Cu3F4H2O2 in P2_1/c, No. 14, calculated at 300 K | DFT-r2SCAN | cubic anharmonicity of the forces at classical thermal amplitudes as a percentage of the harmonic term: 21 | % of heat-carrying phonon scattering from 4ph processes: 11 | percentage contribution of tunneling to thermal conductivity: 15
AlInSb2 in I-42d, No. 122, Fe substituting for In (FeIn) | r2SCAN+rVV10 with HSE06 band edges | (0/-) level relative to the valence band maximum: 0.51 eV | (0/-) level's depth below the conduction band minimum: 0.82 eV | (-/2-) level relative to the valence band maximum: 1.33 eV | (-/2-) level's depth below the conduction band minimum: 0.00 eV
PbZrO3/LaYO3, pseudomorphic on LaYO3(001) | a dielectric-dependent hybrid with spin–orbit coupling (remark: this method failed a lab check: barrier for electrons) | electron barrier from the first layer into the second layer: 3.21 eV
CsKS3 in Cmc21 | r2SCAN+rVV10 shifted to the HSE06 gap | calculated excess of the optical onset over the energy gap: 0.18 eV | threshold energy for direct absorption of 10 per micrometer: 3.66 eV | absorption coefficient at 589 nm from direct transitions: 0.00 per μm | maximum theoretical PV efficiency for a 0.5-micrometer-thick absorber (direct absorption only): 8.1 %
IKO6Sr2 in R-3, No. 148, (11-20) in-plane biaxial strain of -1.5% | DFT-PBEsol | static εr: 10.4
C3Hf2Zr2 in C2/m, No. 12 | DFT-r2SCAN | 400–700 nm absorption cross section per volume of a sphere in water in the small-particle limit: 15 μm²/μm³ | 700–1350 nm absorption cross section per volume of a sphere in water in the small-particle limit: 6.9 μm²/μm³
PRhSc in Pnma, No. 62 | DFT-r2SCAN | Bader volume averaged over Sc sites: 10.2 Å^3 | Bader volume averaged over Rh sites: 17.7 Å^3 | Bader volume averaged over P sites: 17.3 Å^3
CmCd3O4 in Pm-3m, No. 221 | DFT-PBEsol | longitudinal sound velocity vl (polycrystalline): 4.541 km/s | isotropic aggregate VS: 2.186 km/s | Debye temperature from elastic constants: 303.4 K